GGA-PBEsol run on monoclinic ZnTeO₄ (space group P2/c, monoclinic) finished: cell volume V (12 atoms) = 134.3 Å³, volume per atom = 11.19 Å³
r2SCAN+rVV10 run on Ti3Pd4Si4 (space group Immm) finished: volume of the unit cell (22 atoms) = 327.0 Å³, volume per atom = 14.86 Å³
GGA-PBEsol run on Cu3Au-type Ni₃Sn finished: unit cell volume = 49.72 Å³, number of formula units Z = 1
r²SCAN run on rhombohedral ThGa₂C (space group R-3m, rhombohedral) finished: unit-cell volume (hexagonal axes, Z = 9) = 693.2 Å³
rev-vdW-DF2 run on tetragonal AgCu₂SbTe₄ (space group I-42m, tetragonal) finished: conventional cell volume = 492.9 Å³, number of formula units Z = 2, volume per atom = 30.80 Å³
r²SCAN run on Rb2Fe4O7 (space group P-31m) finished: unit cell volume (Z = 1) = 164.7 Å³
SevenNet-0 (machine-learned potential) run on tetragonal cadmium monoxide (CdO) (space group P4₂/mmc, tetragonal) finished: cell volume V (4 atoms) = 66.38 Å³
PET-MAD-S 1.6 (machine-learned potential) run on monoclinic GaAlAs₂ (space group Cm, monoclinic) finished: unit cell volume (16 atoms) = 366.0 Å³, volume per atom = 22.88 Å³
SevenNet-l3i5 (machine-learned potential) run on monoclinic HfNbNO₃ (space group P2₁, monoclinic) finished: conventional cell volume = 138.3 Å³, number of formula units Z = 2, volume per atom = 11.52 Å³
r2SCAN+rVV10 run on monoclinic K₄AuHCl₂ (space group P2/m, monoclinic) finished: volume of the unit cell = 243.1 Å³, number of formula units Z = 1
r²SCAN run on Ni2Cu4Ga6Al3 (space group P4/mmm) finished: cell volume = 210.6 Å³, number of atoms in the cell = 15, volume per atom = 14.04 Å³
rev-vdW-DF2 run on Au2Al2SSe3 (space group C2) finished: unit cell volume = 369.7 Å³, number of atoms in the cell = 16